DFT-r2SCAN predicts that NbMo2Ga (#131) has a unit-cell volume of 125.8 Å³, a number of formula units Z of 2 and a volume per atom of 15.73 Å³.
DFT-r2SCAN predicts that Pb4S7O (R3) has a cell volume (hexagonal axes, 36 atoms) of 928.3 Å³.
PET-OMat-S (machine-learned potential) gives ZrTiMo2Si4 (#25) a conventional cell volume (8 atoms) of 125.7 Å³.
r2SCAN+SOC gives NaSr3Pd (#107) a unit cell volume of 437.1 Å³ and a number of formula units Z of 2.